Simulation summary

r2SCAN with hybrid band edges run on Nb0.7Si0.3O1.43N0.61–InP interface (remark: a learned potential made the glass; this method failed its lab check) finished: electron tunneling barrier = 1.338 eV, hole tunneling barrier = 1.461 eV
r2SCAN+rVV10 with HSE06 band edges run on Y(10-10)/phosphorene monolayer contact (remark: the sheet didn't stay whole; this method failed a lab check: a barrier's change between two contacts, against spectra) finished: Ec − EF at the interface = 0.898 eV, EF − Ev at the interface = 0.619 eV
r2SCAN+rVV10 with HSE06 band edges run on Pb(111)/GaTe monolayer contact (remark: this method failed a lab check: a barrier's change between two contacts, against spectra) finished: Ec − EF at the interface = 0.430 eV, EF − Ev at the interface = 1.69 eV
r2SCAN with HSE06 band edges run on Ru/c-BN(110) (remark: this method failed its lab check) finished: Ec − EF at the interface = 3.34 eV, EF − Ev at the interface = 2.44 eV
r2SCAN with HSE06 band edges run on In/CdSe(0001) (remark: this method failed a lab check: a barrier's change between two contacts on one III–V crystal; this method failed a lab check: a barrier's change between two nitrides or other such compounds on Si or Ge) finished: Ec − EF at the interface = -0.09 eV, EF − Ev at the interface = 1.50 eV
r2SCAN run on Ge→N substitution at the NiGe(010)/Ge(001) junction interface, 1.55×10¹⁴ per cm² (remark: another sort of site lies lower; the Fermi level reaches a band edge; an idealized interface; this method failed its lab check) finished: electron Schottky barrier height = 0.37 eV, barrier height for hole injection from the contact = -0.01 eV
r2SCAN+rVV10 with HSE06 band edges run on P63mc Ru7B3(0001) on Fm-3m CdF2(111) (remark: this method failed a lab check: a barrier's change between two metals on one substrate) finished: Ec − EF at the interface = 0.391 eV, EF − Ev at the interface = 4.83 eV
r2SCAN+rVV10 with HSE06 band edges run on monolayer antimonene on Ti2CCl2 (remark: this method failed a lab check: a barrier's change between two contacts, against spectra) finished: Ec − EF at the interface = 1.013 eV, EF − Ev at the interface = 0.457 eV
r2SCAN with HSE06 band edges run on Hf3Si2/GaSb(001) (remark: this method failed a lab check: a barrier's change between two contacts on one III–V crystal; this method failed a lab check: a barrier's change between two nitrides or other such compounds on Si or Ge) finished: Ec − EF at the interface = 0.37 eV, EF − Ev at the interface = 0.17 eV
r2SCAN+rVV10 with HSE06 band edges run on tetragonal ZrH2(112)/orthorhombic BaMgF4(010) interface (remark: this method failed a lab check: a barrier's change between two metals on one substrate) finished: Ec − EF at the interface = 1.32 eV, EF − Ev at the interface = 8.15 eV
r2SCAN+rVV10 with HSE06 band edges run on tetragonal MnAl(201)/rocksaline MgMoN2(0001) interface, fit 3 (remark: this method failed a lab check: a barrier's change between two metals on one substrate) finished: Ec − EF at the interface = 1.23 eV, EF − Ev at the interface = 0.0494 eV
r2SCAN+rVV10 with HSE06 band edges run on Imm2 Cu2GeTe3(010) on Pa-3 MgTe2(100) (remark: this method failed a lab check: a barrier's change between two metals on one substrate) finished: Ec − EF at the interface = 0.810 eV, EF − Ev at the interface = 0.933 eV
r2SCAN+rVV10 with HSE06 band edges run on orthorhombic W2C(101)/β-YSF(0001) interface (remark: this method failed a lab check: a barrier's change between two metals on one substrate) finished: Ec − EF at the interface = 1.02 eV, EF − Ev at the interface = 2.51 eV
r2SCAN with hybrid band edges, after melting in r2SCAN run on amorphous Si0.6Al0.4O1.8 on Ge (remark: this method failed its lab check) finished: electron tunneling barrier = 4.176 eV, hole tunneling barrier = 3.915 eV
r2SCAN+rVV10 with HSE06 band edges run on orthorhombic SrRuO3(100)/hexagonal Si3N4(10-10) interface (remark: this method failed a lab check: a barrier's change between two metals on one substrate) finished: Ec − EF at the interface = 4.38 eV, EF − Ev at the interface = 1.41 eV
r2SCAN with hybrid band edges run on Ta0.6Hf0.4O2.3–GaAs interface (remark: a learned potential made the glass; this method failed its lab check) finished: electron tunneling barrier = 1.316 eV, hole tunneling barrier = 3.085 eV